cubic uranium mononitride was studied in DFT (r2SCAN), where its cell volume V (Z = 4) equals 118.4 Å³.